FrMnF4·2H2O [C2/c]
functional: r²SCAN+U
cell volume (48 atoms): 639.4 Å³

RhCuAl4 [C2/m]
functional: LDA
cell volume (Z = 2): 164.5 Å³

Cs2CoVCl6 [Pmma]
functional: r²SCAN+U+rVV10
cell volume: 531.8 Å³
number of atoms in the cell: 20

Pb2Te3 [R-3m]
functional: rVV10
cell volume (hexagonal axes, Z = 3): 530.2 Å³